calcium copper gallium germanide (Ca2Cu4Ga3Ge) [P-4m2, no. 115] by r²SCAN -> PDOS(E_F) of calcium 3d orbitals per eV per atom of Ca 0.37, PDOS(E_F) of copper 3d orbitals per eV per atom of Cu 0.11, PDOS(E_F) of gallium 4s orbitals per eV per atom of Ga 0.056, PDOS(E_F) of gallium 4p orbitals per eV per atom of Ga 0.52, PDOS(E_F) of germanium 4s orbitals per eV per atom of Ge 0.053, PDOS(E_F) of germanium 4p orbitals per eV per atom of Ge 0.27
barium strontium sulfide (BaSrS2) [R-3m, no. 166], p-type conduction by HSE06 + SOC -> highest power factor normalised by the relaxation time at 300 K with a Seebeck coefficient of magnitude no less than 100 microvolts per K 12 ×10¹⁰ W/(m K² s)
lanthanum phosphate (LaPO4) [Cmcm, no. 63] by r2SCAN shifted to the HSE06 gap -> zero-frequency electronic refractive index 1.69, electronic part of the relative permittivity (ε_el) 2.86, RI at 589 nm 1.71, optical anisotropy Δn in the long-wavelength limit 0.058, birefringence Δn at 589 nm 0.060, Abbe number (ν_d) 75 [expt.: LaPO4 (monazite, P21/c): refractive index 1.785 (at 589 nm, least principal value)]
scandium indium fluoride (ScInF4) [C2/c, no. 15], fluorine-site vacancy, 8f (0.11, 0.1, 0.94) by HSE06 (remark: further charges may be stable) -> transition level ε(+/0) measured from the VBM 2.16 eV, transition level ε(+/0) measured down from the CBM 1.52 eV, transition level ε(0/-) measured from the VBM 2.61 eV, transition level ε(0/-) measured down from the CBM 1.07 eV